tetragonal IrCoCr2 (I4/mmm, tetragonal); DFT-r2SCAN; max. atomic-sphere spin moment m_s 2.63 Bohr magnetons
orthorhombic GeF2 (P212121, orthorhombic); r2SCAN+rVV10 and r2SCAN; stiffness coefficient c44 15.4 GPa; stiffness coefficient c55 8.6 GPa; stiffness coefficient c66 16.9 GPa
orthorhombic B4NP2As (Pmm2, orthorhombic); DFT-r2SCAN; heat of formation -0.19 eV atom⁻¹
NaEuGa4 (P-6m2); DFT-r2SCAN; plasma energy ħω_p 2.82 eV; rms band velocity at the Fermi level 3.48 ×10⁵ m/s; ρ_0λ product 24.2 ×10⁻¹⁶ Ω m²; minimum plasma frequency 2.68 eV; maximum plasma energy ħω_p 3.06 eV; ρλ product along the best axis 20.5 ×10⁻¹⁶ Ω m²